crystal	symmetry	system	method	remark	result
Ce3CmV4O16	C222	-	r²SCAN+U	-	average Ce Bader charge 2.25 e; Bader partial charge averaged over Cm sites 2.24 e; average V Bader charge 2.28 e; average O Bader charge -1.13 e
Ag2AuAlF6	C2/m	-	DFT (r2SCAN)	-	root-mean-square displacement of Ag along one axis at 298 K 0.128 angstrom; root-mean-square displacement of Au along one axis at 298 K 0.116 angstrom; root-mean-square displacement of Al along one axis at 298 K 0.101 angstrom; root-mean-square displacement of F along one axis at 298 K 0.144 angstrom
Rh4Mn3Si	I4/mmm	-	DFT (r2SCAN)	-	lightness (L*) 76; CIELAB red-green coordinate a* 1; b* value 4; chroma in the CIE L*a*b* colour space 4
Sc2Ti2O7	Fd-3m	-	hybrid DFT (HSE06)	-	theoretical smallest valence-to-conduction band separation at the same k-point 3.99 eV
SnS2	Fd-3m	fluorine-for-sulfur substitution (FS)	DD-RSH-CAM	further charges may be stable	(+/−) level relative to the valence band maximum 2.32 eV; (+/−) level's depth below the conduction band minimum 0.19 eV
PuAuRbSe3	Cmcm	-	r²SCAN+rVV10	-	maximum sphere-projected spin moment 4.32 Bohr magnetons
ZrSc2Mg2	-	(001)-cut slab, about 11 Å thick (on the ordered crystal's own axes), with Hg for the outermost Mg	vdW-DF-cx	-	work function φ 2.29 eV
V6Nb	R-3	on the lattice of Ta6Nb	DFT (r2SCAN)	-	average nearest-neighbor distance ⟨dNN⟩ 2.633 angstrom; average distance from the V site to its 8 nearest neighbors 2.846 angstrom
Pu3AlTl2O12	C2/m	-	r²SCAN+U	-	ΔE_hull 202 meV per atom; ρ 8.21 g/cc
Ta9VO25	I-4	V vacancy, in the growth that favours it most	r²SCAN with HSE06 band edges	further charges may be stable	defect formation energy of the -3 charge state for EF at the valence band edge 13.28 eV; defect formation energy of the -4 charge state for EF at the valence band edge 16.04 eV; defect formation energy of the -5 charge state for EF at the valence band edge 17.79 eV
K2B10O14(OH)4·H2O	P-1	-	DFT (r2SCAN)	-	energy separation between the two highest valence bands 0.00 eV
CuPdSrSb2	P4/nmm	-	DFT (r2SCAN)	-	Pd quadrupolar coupling constant CQ (absolute value) 75.8 MHz; frequency of the uppermost Pd NQR line 22.7 MHz; main component Vzz of the EFG tensor at Cu -0.49 ×10²¹ V/m²; EFG asymmetry parameter η at the Cu site 0.00; Cu quadrupolar coupling constant CQ (absolute value) 2.59 MHz; frequency of the uppermost Cu NQR line 1.29 MHz